Simulation summary

Within r2SCAN+rVV10, Sr₅N₂Se₂ in C2/m, #12 is found to have an energy above the hull (EAH) of 67 meV per atom, a cohesion energy of 4.15 eV atom⁻¹ and a volumetric mass density of 4.42 g/cm^3.